DFT results

formula  symmetry  functional  total spin moment per formula unit [μB]
Rb2LiCoF6  Fm-3m  r2SCAN+U  0.00